Simulation summary

When Ba vacancy in Ba2WO3F4 (Cc) (site 4a at 0 0.12 0) is calculated with r2SCAN with HSE06 band edges, the transition level ε(-1/-2) measured from the VBM is 1.85 eV and the transition level ε(-1/-2) measured down from the CBM is 3.45 eV.